According to r²SCAN, intermetallic ZrNi3Zn2 (P-3m1, #164) has a mean Bader basin volume (Zr) of 12.7 Å³, a mean Bader basin volume (Ni) of 13.8 Å³ and a mean Bader basin volume (Zn) of 12.4 Å³.
At the HSE06 level, an interstitial N atom (N_{i}) in non-crystalline indium-oxygen (40 at.% In and 60 at.% O) (averaged over sites) (remark: this method failed its lab check; a learned potential made the glass; often metastable) shows a transition level above valence band (+1/0) of 2.44 eV, a transition level below conduction band (+1/0) of -0.34 eV, a transition level above valence band (0/-1) of 2.64 eV, a transition level below conduction band (0/-1) of -0.53 eV, a transition level above valence band (-1/-2) of 2.88 eV and a transition level below conduction band (-1/-2) of -0.77 eV.
At the r²SCAN level, the (010) surface of Na2TiNbSi2O8(PO4) (Cc) shows a surface energy of 1.32 J/m2.
According to r²SCAN, Cs4RbKAs2 (cesium rubidium potassium arsenide) (P-62m, #189) has a calculated band gap of 0.30 eV.
According to r²SCAN, intermetallic YAu2Al3 (C2/m, #12) has an elastic constant (C44) of 61.8 GPa, an elastic constant (C55) of 35.1 GPa, an elastic constant (C66) of 50.6 GPa, an elastic constant (C15) of 2.2 GPa, an elastic constant (C25) of 4.5 GPa and an elastic constant (C35) of -2.1 GPa.
According to mBEEF, Y3PdAg2 (P4/mmm) has an energy of formation of -0.63 eV/atom.
According to r²SCAN, NaO4PZn (P21/c, #14) has a mean on site force constant (Na) of 58 N/m, a mean on site force constant (Zn) of 192 N/m, a mean on site force constant (P) of 1022 N/m and a mean on site force constant (O) of 345 N/m.
According to r²SCAN, Mo3As7 (molybdenum arsenide) (Im-3m, #229) has a colour CIELAB (L*) of 77, a colour CIELAB (a*) of -4, a colour CIELAB (b*) of -4 and a colour CIELAB (C*) of 6.
At the LDA level, AlAsIn3N3 (Pm, #6) ((100) plane strained biaxially by +1.2%) shows a volume of 16.7 Å³/atom.
At the r²SCAN level, intermetallic NiRhCuIn (F-43m, #216) shows a reflectance (450 nm) of 50 %, a reflectance (550 nm) of 57 %, a reflectance (633 nm) of 57 % and a reflectance (650 nm) of 57 %.
According to r2SCAN+rVV10 with HSE06 band edges, a Cl self-interstitial (Cl_{i}) in AsCa3Cl3 (Pm-3m, #221) (remark: further charges may be stable) has an emission width at 300 K (electron capture at charge 0) of 0.45 eV.
At the r2SCAN + SOC level, electrons in Mg2SnO4 (Pbam) shows a Seebeck coefficient at 900 K (doping 1e+18 per cm³) of -496 μV/K, a Seebeck coefficient at 900 K (doping 1e+19 per cm³) of -300 μV/K and a Seebeck coefficient at 900 K (doping 1e+20 per cm³) of -127 μV/K.